DFT results

Li7W5O16 (P1) by r2SCAN+U → largest atomic moment 0.61 μB, magnetisation 0.00 T, lead of parallel spins over the best other order -15 meV per magnetic atom
triclinic C11H17NO9Zn (P1, no. 1) by r2SCAN+rVV10 → elastic constant (C24) -0.7 GPa, elastic constant (C25) -1.8 GPa, elastic constant (C26) -8.1 GPa, elastic constant (C34) 0.7 GPa, elastic constant (C35) 2.0 GPa, elastic constant (C36) -2.1 GPa
tetragonal Co1 Fe2 Pt1 (P4/mmm, no. 123) by r²SCAN → resistivity times mean free path along worst axis 40.4 ×10⁻¹⁶ Ω m²
double perovskite Ba2TmSbO6 by r²SCAN → distance to the next valence band 0.00 eV